Simulation summary

RhSSb [P2<sub>1</sub>3, #198] / DFT (r2SCAN) / position of the strongest Raman peak 193 cm^-1 / area fraction of the most intense Raman line in per cent 37 / Raman scattering efficiency S of the strongest mode 8900 ×10⁻⁹ per cm per sr / Raman scattering efficiency dS/dΩ summed over all modes 24000 ×10⁻⁹ per cm per sr / mean optical dielectric constant 17.63
yttrium dititanate (Y<sub>2</sub>Ti<sub>2</sub>O<sub>7</sub>) [Cmc2<sub>1</sub>, #36] / DFT (r2SCAN) / position of the strongest Raman peak 888 cm^-1 / area fraction of the most intense Raman line in per cent 9 / Raman scattering efficiency S of the strongest mode 170 ×10⁻⁹ per cm per sr / Raman scattering efficiency dS/dΩ summed over all modes 1900 ×10⁻⁹ per cm per sr / mean optical dielectric constant 4.81